Calculated properties

Formula; Symmetry; Case; Method; Remark; Result
monoclinic Re₂Sc₃Si₄; C2/c; -; r2SCAN; -; bulk modulus 152 GPa
hexagonal CuTi₄C₂S; P6̄m2; -; r2SCAN; -; "states at the Fermi level per eV per atom of its element (Ti 3d) 0.69; states at the Fermi level per eV per atom of its element (Cu 3d) 0.13; states at the Fermi level per eV per atom of its element (C 2p) 0.064; states at the Fermi level per eV per atom of its element (S 3p) 0.031"
tetragonal CuAg₂Nb; P4/mmm; -; SOGGA; doubtful: a missing or small moment may come from starting with too little spin, or none; "density of states within about 0.2 eV of the Fermi level 1.546 states/eV per atom; mean Fermi velocity 2.016 10⁵ m/s"
orthorhombic SnZnBaS₄; Fdd2; Zn-on-Sn antisite defect, 16b position, fractional coordinates 0.07, 0.38, 0.29; r2SCAN+rVV10 with HSE06 band edges; further charges may be stable; "transition level above valence band (+2/0) 0.52 eV; transition level below conduction band (+2/0) 2.89 eV; transition level above valence band (-1/-2) 1.86 eV; transition level below conduction band (-1/-2) 1.56 eV"